DFT results

[DFT (r2SCAN)] La6Co13Tl (space group I4/mcm): volume of the unit cell = 1525 Å³, number of atoms in the cell = 80
[PET-OMAD-S (machine-learned potential)] Al5InN6 (space group P4/mmm): cell volume = 110.1 Å³, number of formula units Z = 1
[BEEF-vdW] PtAu5 (space group P-62m): cell volume V = 108.9 Å³, number of formula units Z = 1
[DFT (r2SCAN)] CaCo2Si2 (space group I4/mmm): cell volume V = 147.7 Å³, number of atoms in the cell = 10